According to PBEsol+DMFT, CaRhCl₆ (R3̄) has a largest lasting moment of a d shell in the paramagnet of 0.521 μB, a largest instantaneous moment of a d shell of 1.365 μB and a mass enhancement of the quasiparticles of 1.515.
At the RPA level, Co2FeGa (Fm-3m) (on the r2SCAN structure) shows a cohesive energy of 4.09 eV per atom.
According to PBEsol+DMFT, the (100) LaRhAsO surface (P4/nmm) (4.1 Å film) has a largest lasting moment of a d shell in the paramagnet of 0.151 μB, a largest instantaneous moment of a d shell of 1.206 μB and a mass enhancement of the quasiparticles of 1.099.
According to DFT-r2SCAN, ZrTiSbAs (P6̄m2) has an interband ε2 (3 eV) of 16 and an interband ε2 (5 eV) of 9.2.
At the DFT-r2SCAN level, CaV2O6 (C222) shows an energy above hull of 40 meV/atom, a cohesive energy of 5.94 eV/atom and a density of 3.22 g/cm³.
According to DFT-r2SCAN, RbCdZrF₇ (Cmcm) has a mean Bader charge (Rb) of 0.93 e, a mean Bader charge (Cd) of 1.55 e, a mean Bader charge (Zr) of 2.88 e and a mean Bader charge (F) of -0.77 e.
At the r2SCAN+rVV10 level, C₂₈H₃₀N₄NiO₈ (P1̄) shows a hole mass (at 2° from [101]) of 17 m_e.
According to r2SCAN+rVV10, Zr2Te3 (C2/c) has a calculated band gap of 0.00 eV.